Q: What does rev-vdW-DF2 give for NaOsOCl₄ (No. 12) (remark: doubtful; other calculations of this phase find no net moment)?
A: The magnetic moment is 0.65 μB per formula unit.